Simulation summary

In2NP (space group Pmn2_1, #31) by r2SCAN -> volume of the unit cell (8 atoms) 160.5 Å³, volume per atom 20.06 Å³
BiCu intermetallic (space group P6_3/mmc, #194) by PBE -> unit cell volume 87.88 Å³, number of formula units Z 2
rock salt RbH by MACE-MPA-0+D3(BJ) (machine-learned potential) -> conventional cell volume (8 atoms) 207.0 Å³
perovskite LuCrO3 by r2SCAN+U -> cell volume (20 atoms) 212.8 Å³, volume per atom 10.64 Å³
In2AlNSb2 (space group I-4m2, #119) by PET-OMAD-S (machine-learned potential) -> unit cell volume 302.8 Å³, number of atoms in the cell 12
vanadium manganese arsenide VMnAs (space group P4/nmm, #129) by r2SCAN (remark: doubtful: it relaxed to a cell whose proportions differ from the given one's by over 8%) -> unit cell volume 79.91 Å³, number of atoms in the cell 6
perovskite CaZrS3 (space group Pnma) by r2SCAN+rVV10 -> cell volume (20 atoms) 439.8 Å³
MgNiRhIn intermetallic (space group F-43m, #216) by r2SCAN -> unit cell volume 240.2 Å³, number of formula units Z 4, volume per atom 15.01 Å³
cesium rubidium europium fluoride Cs2RbEuF6 (space group P2_1/c, #14) by r2SCAN -> volume of the unit cell (Z = 2) 458.0 Å³
WSnTeSe3 (space group C2/m, #12) by r2SCAN -> unit cell volume (24 atoms) 678.9 Å³
Cu3Au-type MnPt3 by r2SCAN -> conventional cell volume 59.73 Å³, number of formula units Z 1
BaPr2Sc2O7 (space group P42/mnm) by r2SCAN -> volume of the unit cell 692.6 Å³, number of atoms in the cell 48
gallium aluminum antimonide GaAl2Sb3 (space group I-4m2, #119) by r2SCAN+rVV10 -> cell volume (12 atoms) 347.4 Å³
scandium telluride ScTe (space group P-6m2, #187) by HSE06 -> unit cell volume (Z = 1) 50.25 Å³, volume per atom 25.13 Å³
MgZnAl2As2Te2 (space group P-42_1m, #113) by r2SCAN -> volume of the unit cell 427.2 Å³, number of formula units Z 2
BiAsSe3 (space group R3m, #160) by r2SCAN+rVV10 -> cell volume (hexagonal axes) 388.3 Å³, number of atoms in the cell 15